Calculated properties

brucite MgH<sub>2</sub>O<sub>2</sub> by PBE+D4 -> ΔE<sub>f</sub> -1.81 eV/atom; vs expt.: formation enthalpy -925 kJ/mol (trigonal)
RbLa<sub>2</sub>CuTeSe<sub>3</sub> [Cmcm] by r²SCAN -> total magnetic moment per atom 0.00 μ_B/atom